gudmundite (FeSbS) | r2SCAN+rVV10 | B0 134 GPa
ordered Mg₀.₅Hg₀.₂₅Zn₀.₂₅Se (space group I4̄2m), evaluated at temperature T = 300 K | r2SCAN+rVV10 | cubic anharmonic force as a percentage of the harmonic force at classical thermal displacements 23 | 4ph percentage of the scattering rate of heat-carrying modes 28 | percent of lattice heat conduction due to interband phonon tunneling 4
MnW₅ (space group Cmmm) | r2SCAN | magnetic moment per atom 0.35 μ_B/atom
Na2CdBr2Cl2 (space group Cmmm) | r2SCAN+rVV10 | average volume per atom 25.7 Å^3/atom
La₂SrTe₃ (space group P3̄m1) | r2SCAN+rVV10 | ρ 5.94 g/cm3 | energy relative to competing phases 15 meV per atom | cohesive energy Ec 4.86 eV per atom | total DOS at the Fermi energy 0.43 per eV per atom
CoB (space group Pnma), ε_biax = +3% in the (010) plane | PBEsol | softest optical mode frequency at q = 0 (negative if unstable) 183.7 1/cm
tetragonal AlInAs₂(001) [zincblende (100)] with a rock-salt ThP(100) overlayer | r2SCAN+rVV10 | shortest interatomic distance across the interface 3.05 Å | interfacial dipole -1.16 eV
CoC4O4·6H2O (space group P21/c) | r2SCAN+U+rVV10 | magnetic moment at the Co site 2.64 μ_B
ordered Sn₀.₅Ge₀.₅ (space group P6₃mc), (0001) facet, top layer Sn, then Ge | r2SCAN | electron work function 4.48 eV
HfCaSi₂O₇ (space group C2) | r2SCAN | conduction-band density-of-states effective mass 0.66 m_0 | effective density of states in the conduction band at 300 K 1.4e+19 per cm³ | energy separation between the two lowest conduction bands 0.48 eV | effective mass (holes) 3.7 m_0 | density of states effective mass of holes 5.2 m_0 | effective density of states in the valence band at 300 K 3e+20 per cm³
PdCu₃Co₄ (space group P6̄m2) | PBEsol+SOC | electronic density of states near the Fermi level (within about 0.2 eV) 1.121 states/eV per atom | largest atomic spin magnetic moment 1.691 μ_B | maximum absolute m_orb over all atomic sites 0.070 μ_B
Pt₄LaP₆ (space group C2/c) | r2SCAN | ρ × λ (worst axis) 47.1 ×10⁻¹⁶ Ω m²
AgSeF₅ (space group Cc), p-type conduction | HSE06 with spin–orbit coupling (remark: The holes are so heavy that they may hop rather than move in bands, which the calculation assumes) | Seebeck coefficient at 300 K and a carrier concentration of 1e+18 cm⁻³ 793 μV K⁻¹ | Seebeck coefficient at 300 K and a carrier concentration of 1e+19 cm⁻³ 595 μV K⁻¹ | Seebeck coefficient at 300 K and a carrier concentration of 1e+20 cm⁻³ 396 μV K⁻¹ | Seebeck coefficient at 300 K and a carrier concentration of 1e+21 cm⁻³ 195 μV K⁻¹
In₂TlNaCl₄ (space group P2/m) | r2SCAN+rVV10 | average volume per atom 29.3 Å^3/atom
BaCaBeN2 (space group Cmcm) | HSE06 | maximum zone-centre phonon frequency ω_max of the modelled cell 1238 1/cm
Ge₂₇Te₁₇Se₅₆ glass | r2SCAN+rVV10 (remark: a learned potential made the glass) | mass density 4.42 g/cm3